First-principles data

Q: What does r²SCAN+D4 give for rhombohedral Bi₂SSb₂Se₂ [R-3m]?
A: The shear modulus is 19 GPa and the Young's modulus is 48 GPa.

Q: What does r²SCAN+U give for rhombohedral Mg₃Mn₂O₅ [R-3m]?
A: The shear modulus is 101 GPa and the Young's modulus is 250 GPa.

Task: estimate the r²SCAN+rVV10 result for triclinic As₄Br₂Hg₃O₁₂ [P-1].
Answer: shear modulus 28.6 GPa and Young's modulus 77.4 GPa

Q: What does r2SCAN give for hexagonal NSSc₂ [P6₃/mmc]?
A: The shear modulus is 109 GPa and the Young's modulus is 262 GPa.

Q: What does r2SCAN give for orthorhombic Fe₆Ga₆Sc [Immm]?
A: The shear modulus is 73 GPa and the Young's modulus is 185 GPa.

Task: estimate the r2SCAN result for BaHf2O5 [C2/m].
Answer: shear modulus 60.5 GPa, Young's modulus 157 GPa, Poisson ratio 0.30, density 7.99 g/cm³, hydrostatic bulk modulus 126 GPa and universal anisotropy index 0.63

Q: What does r2SCAN give for tetragonal B₂Ir₅Y₂Zn [P4/mbm]?
A: The shear modulus is 77.0 GPa, the Young's modulus is 206 GPa, the Poisson ratio is 0.34, the density is 14.2 g/cm³, the hydrostatic bulk modulus is 209 GPa and the universal anisotropy index is 0.93.

Q: What does r2SCAN give for tetragonal Sc₂TiZn [P4/mmm]?
A: The shear modulus is 45.9 GPa, the Young's modulus is 114 GPa, the Poisson ratio is 0.25, the density is 4.23 g/cm³, the hydrostatic bulk modulus is 74.7 GPa and the universal anisotropy index is 1.3.